Computed values

bismuth chromite (P2_1/c, No. 14) | r2SCAN+U | electron effective mass m_e* along the b direction: 0.88 mₑ | effective electron mass at 3° to the a* axis: 1.5 mₑ | m_e* at 3° from c: 2.5 mₑ
C10H16Cl4Se (C2/c, No. 15) | r2SCAN+rVV10 | m_e* at 8° from c: 39 mₑ | effective electron mass at 8° to the a* axis: 50 mₑ
PtAl2Br8 (C2/m, No. 12) | r2SCAN+rVV10 | electron effective mass m_e* along the b direction: 2.6 mₑ | electron mass 8° off the [101] direction: 13 mₑ
Tl4Dy3TmS8 (R-3m, No. 166) | r2SCAN+rVV10 | ab-plane effective electron mass: 1.2 mₑ | effective electron mass in the c direction: 0.68 mₑ
CaMoF5 (C2/c) | r2SCAN+U | effective electron mass in the c direction: 0.53 mₑ | electron effective mass m_e* along the b direction: 4.6 mₑ | effective electron mass along a*: 32 mₑ
HgMnSe2 (P3m1, No. 156) | r2SCAN+rVV10 | ab-plane effective electron mass: 0.45 mₑ | effective electron mass in the c direction: 6.3 mₑ
C26H34Cl4NOPPd (P1, No. 1) | r2SCAN+rVV10 | effective electron mass in the c direction: 14 mₑ
MnZrSe3 (C2/m) | DFT (r2SCAN) | electron mass 3° off the [101] direction: 0.32 mₑ | electron effective mass m_e* along the b direction: 0.71 mₑ | electron mass 3° off the [10−1] direction: 1.7 mₑ